First-principles data

We ran r2SCAN on V₆Mo₅Rh in Immm, no. 71 and found that its magnetic moment per formula unit is 0.00 μB.

We ran r2SCAN+rVV10 on CrOF₂ in C2/c, no. 15 and found that its magnetic moment per formula unit is 2.0 μB.

When NbCr₂Se₆ in C2/m, no. 12 is calculated with HSE06, the magnetic moment per formula unit is 5.46 μB.

We ran r2SCAN on K₂MoCl₄Br₂ in I4/mmm, no. 139 (remark: another spin order may be lower) and found that its magnetic moment per formula unit is 2.00 μB.